First-principles data

Q: What does RPBE give for alpha-WSi$_2$ (110)?
A: The adsorption energy of O by RPBE is -0.65 eV, the adsorption energy of CO by RPBE is -1.86 eV and the adsorption energy of O less that of CO by RPBE is 1.21 eV.

Q: What does RPBE give for monoclinic Sc$_5$Zr$_2$WN$_8$ [C2/m]?
A: The adsorption energy of O by RPBE is -1.46 eV.